DFT results

compound; space group; theory; electrons per atom (filled shells, As 4s); band centre from the valence band top (filled shells, As 4s) [eV]; electrons per atom (filled shells, As 4p); band centre from the valence band top (filled shells, As 4p) [eV]; electrons per atom (filled shells, Te 5s); band centre from the valence band top (filled shells, Te 5s) [eV]
triclinic As2Te2S; P-1, no. 2; r²SCAN+rVV10; 1.8; -10.68; 3.0; -4.06; 1.9; -10.81